Calculated properties

Formula; Space group; System; Method; Result; experiment
LaGaBi2; P6/mmm; -; r²SCAN+rVV10; "vibrational entropy at 50 K 38.0 J/(mol K); vibrational entropy at 100 K 88.8 J/(mol K); vibrational entropy at 200 K 151.6 J/(mol K); vibrational entropy at 298 K 190.4 J/(mol K); vibrational entropy at 600 K 259.2 J/(mol K); vibrational entropy at 1000 K 310.0 J/(mol K)"; -
Sc4Co2PtZn; R-3m; -; r2SCAN; "E_hull 21 meV/atom; cohesion energy 4.68 eV/atom; density of states at the Fermi energy 0.49 per eV per atom; bare electronic specific heat coefficient γ 9.28 mJ/(mol K²); crystallographic density Dx 6.85 g cm⁻³; formation energy with SOC -0.593 eV/atom"; -
Ti10ZnSb5; I422; -; r2SCAN; "E_hull 0.0 meV/atom; cohesion energy 4.38 eV/atom; density of states at the Fermi energy 0.82 per eV per atom; bare electronic specific heat coefficient γ 30.9 mJ/(mol K²); crystallographic density Dx 6.64 g cm⁻³; formation energy with SOC -0.559 eV/atom"; -
Mn2Ni9Pd; #123; -; r2SCAN; "E_hull 45 meV/atom; cohesion energy 4.48 eV/atom; density of states at the Fermi energy 0.68 per eV per atom; bare electronic specific heat coefficient γ 19.1 mJ/(mol K²); crystallographic density Dx 9.05 g cm⁻³"; -
Li2Sn2Te3; #166; element: Sn; a learned potential, harmonic, at constant volume, without any electrons' part, on a structure that the potential relaxed and DFT didn't; lattice specific heat Cv at 298 K (harmonic phonons, ML potential) 165.9 J/(mol K); -
Cu2HgGeTeSe3; Cm; -; r²SCAN+rVV10; "vibrational entropy at 50 K 60.0 J/(mol K); vibrational entropy at 100 K 139.2 J/(mol K); vibrational entropy at 200 K 254.4 J/(mol K); vibrational entropy at 298 K 328.8 J/(mol K); vibrational entropy at 600 K 464.8 J/(mol K); vibrational entropy at 1000 K 566.4 J/(mol K)"; -
Zr2PtGa2; #127; -; r2SCAN; "E_hull 19 meV/atom; cohesion energy 5.47 eV/atom; density of states at the Fermi energy 0.33 per eV per atom; bare electronic specific heat coefficient γ 3.90 mJ/(mol K²); crystallographic density Dx 9.63 g cm⁻³; formation energy with SOC -0.917 eV/atom"; -
niobium monoxide (NbO); #221; -; r²SCAN with the coupling to phonons; r2SCAN Sommerfeld coefficient 2.47 mJ/(mol K²); Sommerfeld coefficient 2.48 mJ/(mol K²) (ordered defect NaCl)
TiSn3O8; #71; -; r2SCAN; "V(300 K) 11.78 A^3/atom; ρ(300 K) 6.25 g cm⁻³; static-lattice bulk modulus 210 GPa; 0 K bulk modulus 204 GPa; 300 K bulk modulus 202 GPa; heat capacity Cp at 300 K 224 J/(mol K)"; -
MgRuNi2C; #123; -; PBEsol+DMFT; linear specific heat coefficient γ 2.670 mJ/(mol K²); -
HfNiGa; I4mm; -; PBEsol+DMFT; linear specific heat coefficient γ 6.618 mJ/(mol K²); -
Sc3Ni2; #139; -; r²SCAN, harmonic; "r2SCAN ratio of the top to the bottom of the first phonon gap (1 if gapless) 1; DFT-r2SCAN zero point energy 28.2 meV/atom; S_vib(298 K, r2SCAN) 178.5 J/(mol K)"; -
BaSrZnAl; R3m; -; r²SCAN+rVV10; "E_hull 29 meV/atom; cohesion energy 2.60 eV/atom; density of states at the Fermi energy 0.62 per eV per atom; bare electronic specific heat coefficient γ 5.88 mJ/(mol K²); crystallographic density Dx 3.52 g cm⁻³"; -
TiTa2CN2; #156; with the lattice vectors of TiW2CN2; PBEsol+DMFT; linear specific heat coefficient γ 12.306 mJ/(mol K²); -
Pd6SbAs2; C2/m; -; r2SCAN; "E_hull 101 meV/atom; cohesion energy 3.96 eV/atom; density of states at the Fermi energy 0.43 per eV per atom; bare electronic specific heat coefficient γ 9.18 mJ/(mol K²); crystallographic density Dx 10.23 g cm⁻³; formation energy with SOC -0.297 eV/atom"; -
nickel formate dihydrate (C2H6NiO6); #14; -; r²SCAN+U+rVV10; "constant-volume heat capacity (Cv, 50 K) 32 J/(mol K); constant-volume heat capacity (Cv, 100 K) 84 J/(mol K); constant-volume heat capacity (Cv, 200 K) 147 J/(mol K); constant-volume heat capacity (Cv, 298 K) 184 J/(mol K); constant-volume heat capacity (Cv, 600 K) 255 J/(mol K); constant-volume heat capacity (Cv, 1000 K) 302 J/(mol K)"; -
VFeRu2; #123; -; r2SCAN; "E_hull 0.0 meV/atom; cohesion energy 5.70 eV/atom; density of states at the Fermi energy 0.47 per eV per atom; bare electronic specific heat coefficient γ 4.44 mJ/(mol K²); crystallographic density Dx 9.67 g cm⁻³"; -
Sm2Co5Ga2; #166; -; r2SCAN; "density of states at the Fermi energy 0.56 per eV per atom; bare electronic specific heat coefficient γ 11.88 mJ/(mol K²); crystallographic density Dx 8.82 g cm⁻³; total magnetic moment without the 4f contribution 2.48 μB per formula unit"; -
SrYSnSb3; #164; -; PET-MAD, harmonic, on a structure that the potential relaxed and DFT didn't; "upper-to-lower edge frequency ratio of the lowest phonon band gap (machine-learning potential, 1 if no gap) 1; zero-point energy from a machine-learned potential 19.7 meV/atom; MLIP vibrational entropy S_vib at 298 K 264.6 J/(mol K)"; -
CaMgGa3; #119; -; r2SCAN; "E_hull 0.0 meV/atom; cohesion energy 2.90 eV/atom; density of states at the Fermi energy 0.21 per eV per atom; bare electronic specific heat coefficient γ 2.50 mJ/(mol K²); crystallographic density Dx 4.40 g cm⁻³"; -
MnFe2Co8Ni; #35; -; PBEsol+DMFT; linear specific heat coefficient γ 133.9 mJ/(mol K²); -
Sr2Au3ZnAl4; #115; -; r2SCAN; "E_hull 0.0 meV/atom; cohesion energy 3.58 eV/atom; density of states at the Fermi energy 0.41 per eV per atom; bare electronic specific heat coefficient γ 9.6 mJ/(mol K²); crystallographic density Dx 7.41 g cm⁻³; formation energy with SOC -0.633 eV/atom"; -
CsBeCl3; #12; -; r²SCAN+rVV10; "vibrational entropy at 50 K 34.0 J/(mol K); vibrational entropy at 100 K 77.0 J/(mol K); vibrational entropy at 200 K 138.0 J/(mol K); vibrational entropy at 298 K 180.0 J/(mol K); vibrational entropy at 600 K 261.5 J/(mol K); vibrational entropy at 1000 K 323.5 J/(mol K)"; -
NbPd3; #69; -; PBEsol+DMFT; linear specific heat coefficient γ 5.420 mJ/(mol K²); -
Ba2FeSbO6; #225; -; r²SCAN+U; "vibrational entropy at 50 K 13 J/(mol K); vibrational entropy at 100 K 56 J/(mol K); vibrational entropy at 200 K 149 J/(mol K); vibrational entropy at 298 K 224 J/(mol K); vibrational entropy at 600 K 380 J/(mol K); vibrational entropy at 1000 K 503 J/(mol K)"; -
ordered MgTa0.5Nb0.5N2; #10; -; r2SCAN; "E_hull 105 meV/atom; cohesion energy 5.87 eV/atom; density of states at the Fermi energy 0.28 per eV per atom; bare electronic specific heat coefficient γ 2.64 mJ/(mol K²); crystallographic density Dx 7.55 g cm⁻³; formation energy with SOC -1.248 eV/atom"; -
ordered Hf0.5Ti0.5N; #123; -; r2SCAN; "constant-volume heat capacity (Cv, 50 K) 5.8 J/(mol K); constant-volume heat capacity (Cv, 100 K) 16.6 J/(mol K); constant-volume heat capacity (Cv, 200 K) 31.0 J/(mol K); constant-volume heat capacity (Cv, 298 K) 38.8 J/(mol K); constant-volume heat capacity (Cv, 600 K) 46.6 J/(mol K); constant-volume heat capacity (Cv, 1000 K) 48.6 J/(mol K)"; -
TiFe2Al; #123; (100) plane strained biaxially by -2.25%, remaining dimensions unchanged; PBEsol+DMFT; linear specific heat coefficient γ 15.180 mJ/(mol K²); -
BaSn2As2; R-3m; -; r²SCAN+rVV10; "E_hull 0.0 meV/atom; cohesion energy 3.72 eV/atom; density of states at the Fermi energy 0.009 per eV per atom; bare electronic specific heat coefficient γ 0.10 mJ/(mol K²); crystallographic density Dx 5.96 g cm⁻³; formation energy with SOC -0.658 eV/atom"; -
SrMnO2I; #63; -; r²SCAN+U; "constant-volume heat capacity (Cv, 50 K) 35.5 J/(mol K); constant-volume heat capacity (Cv, 100 K) 63.0 J/(mol K); constant-volume heat capacity (Cv, 200 K) 90.5 J/(mol K); constant-volume heat capacity (Cv, 298 K) 104.5 J/(mol K); constant-volume heat capacity (Cv, 600 K) 118.5 J/(mol K); constant-volume heat capacity (Cv, 1000 K) 122.5 J/(mol K)"; -
YMg2Pt4Al; #166; -; r2SCAN; "E_hull 79 meV/atom; cohesion energy 5.25 eV/atom; density of states at the Fermi energy 0.36 per eV per atom; bare electronic specific heat coefficient γ 6.88 mJ/(mol K²); crystallographic density Dx 11.54 g cm⁻³; formation energy with SOC -0.979 eV/atom"; -
VMo4; #12; -; r2SCAN; "E_hull 11 meV/atom; cohesion energy 5.52 eV/atom; density of states at the Fermi energy 0.50 per eV per atom; bare electronic specific heat coefficient γ 5.90 mJ/(mol K²); crystallographic density Dx 9.53 g cm⁻³"; -